DFT results

DFT-r2SCAN gives YTh₃P₄ (Pm3̄m) an interband ε2 (0.5 eV) of 10, an interband ε2 (0.75 eV) of 2.0, an interband ε2 (1 eV) of 1.2, an interband ε2 (1.25 eV) of 1.1, an interband ε2 (1.5 eV) of 0.82 and an interband ε2 (2 eV) of 2.8.

DFT-r2SCAN predicts that MgCo₄Zn₈ (I4/mmm) has an interband ε2 (3 eV) of 16 and an interband ε2 (5 eV) of 7.0.

r2SCAN+rVV10 gives LiSnN (C2/m) an interband ε2 (3 eV) of 8.3 and an interband ε2 (5 eV) of 9.0.

DFT-r2SCAN predicts that Ti₆Al₂N (I4/mmm) has an interband ε2 (0.5 eV) of 80, an interband ε2 (0.75 eV) of 51, an interband ε2 (1 eV) of 30, an interband ε2 (1.25 eV) of 26, an interband ε2 (1.5 eV) of 21 and an interband ε2 (2 eV) of 16.

DFT-r2SCAN gives EuAg4Sb2 (R-3m) an interband ε2 (0.5 eV) of 15, an interband ε2 (0.75 eV) of 11, an interband ε2 (1 eV) of 9.1, an interband ε2 (1.25 eV) of 8.1, an interband ε2 (1.5 eV) of 9.5 and an interband ε2 (2 eV) of 21.

DFT-r2SCAN gives Ru₅Zn₂B₄ (Pbam) an interband ε2 (3 eV) of 17 and an interband ε2 (5 eV) of 9.5.

DFT-r2SCAN gives Ti₄C₂SbSe (P6̄m2) an interband ε2 (3 eV) of 9.2 and an interband ε2 (5 eV) of 13.

DFT-r2SCAN predicts that Ti₄Sb₂P (Pbam) has an interband ε2 (0.5 eV) of 52, an interband ε2 (0.75 eV) of 35, an interband ε2 (1 eV) of 29, an interband ε2 (1.25 eV) of 24, an interband ε2 (1.5 eV) of 21 and an interband ε2 (2 eV) of 17.

DFT-r2SCAN predicts that Ti₂InS (R3m) has an interband ε2 (0.5 eV) of 24, an interband ε2 (0.75 eV) of 26, an interband ε2 (1 eV) of 37, an interband ε2 (1.25 eV) of 29, an interband ε2 (1.5 eV) of 25 and an interband ε2 (2 eV) of 23.

DFT-r2SCAN predicts that MgNiRuIn (F4̄3m) has an interband ε2 (0.5 eV) of 23, an interband ε2 (0.75 eV) of 26, an interband ε2 (1 eV) of 30, an interband ε2 (1.25 eV) of 25, an interband ε2 (1.5 eV) of 19 and an interband ε2 (2 eV) of 15.

DFT-r2SCAN gives Li₂IrPdN (P4/mmm) an interband ε2 (0.5 eV) of 12, an interband ε2 (0.75 eV) of 14, an interband ε2 (1 eV) of 15, an interband ε2 (1.25 eV) of 16, an interband ε2 (1.5 eV) of 17 and an interband ε2 (2 eV) of 22.

DFT-r2SCAN gives Sr₂CaYS₄ (P2/m) an interband ε2 (3 eV) of 0.16 and an interband ε2 (5 eV) of 4.2.

DFT-r2SCAN predicts that SrAu11Ge (C2/m) has an interband ε2 (0.5 eV) of 109, an interband ε2 (0.75 eV) of 71, an interband ε2 (1 eV) of 45, an interband ε2 (1.25 eV) of 32, an interband ε2 (1.5 eV) of 21 and an interband ε2 (2 eV) of 13.

DFT-r2SCAN gives Mg₅In₄Sn (P4/mmm) an interband ε2 (3 eV) of 7.2 and an interband ε2 (5 eV) of 1.4.

DFT-r2SCAN gives MoCoP₂ (Pnma) an interband ε2 (0.5 eV) of 37, an interband ε2 (0.75 eV) of 21, an interband ε2 (1 eV) of 23, an interband ε2 (1.25 eV) of 22, an interband ε2 (1.5 eV) of 20 and an interband ε2 (2 eV) of 19.

DFT-r2SCAN gives Y4Ru2Pt (R-3m) an interband ε2 (0.5 eV) of 48, an interband ε2 (0.75 eV) of 54, an interband ε2 (1 eV) of 44, an interband ε2 (1.25 eV) of 36, an interband ε2 (1.5 eV) of 32 and an interband ε2 (2 eV) of 17.

DFT-r2SCAN gives CrFeRh₂ (Pmmm) an interband ε2 (3 eV) of 25 and an interband ε2 (5 eV) of 6.2.

DFT-r2SCAN gives MgAgAu (Cmcm) an interband ε2 (3 eV) of 5.6 and an interband ε2 (5 eV) of 3.8.

DFT-r2SCAN predicts that BaPdZn₃ (Cmcm) has an interband ε2 (0.5 eV) of 65, an interband ε2 (0.75 eV) of 54, an interband ε2 (1 eV) of 38, an interband ε2 (1.25 eV) of 30, an interband ε2 (1.5 eV) of 25 and an interband ε2 (2 eV) of 17.

r2SCAN+rVV10 predicts that LaZr₄Se₈ (R3̄m) has an interband ε2 (0.5 eV) of 15, an interband ε2 (0.75 eV) of 2.8, an interband ε2 (1 eV) of 0.80, an interband ε2 (1.25 eV) of 0.40, an interband ε2 (1.5 eV) of 0.40 and an interband ε2 (2 eV) of 5.3.

DFT-r2SCAN predicts that Sr₆Au₅ (Immm) has an interband ε2 (0.5 eV) of 82, an interband ε2 (0.75 eV) of 35, an interband ε2 (1 eV) of 22, an interband ε2 (1.25 eV) of 14, an interband ε2 (1.5 eV) of 9.3 and an interband ε2 (2 eV) of 4.3.

DFT-r2SCAN predicts that YPd6Cu6 (Immm) has an interband ε2 (0.5 eV) of 79, an interband ε2 (0.75 eV) of 32, an interband ε2 (1 eV) of 22, an interband ε2 (1.25 eV) of 24, an interband ε2 (1.5 eV) of 26 and an interband ε2 (2 eV) of 18.

DFT-r2SCAN predicts that YRu₂RhB₂ (Cmmm) has an interband ε2 (3 eV) of 17 and an interband ε2 (5 eV) of 9.3.

DFT-r2SCAN gives Nb₄GeB₂As (P6̄m2) an interband ε2 (0.5 eV) of 29, an interband ε2 (0.75 eV) of 26, an interband ε2 (1 eV) of 33, an interband ε2 (1.25 eV) of 28, an interband ε2 (1.5 eV) of 21 and an interband ε2 (2 eV) of 19.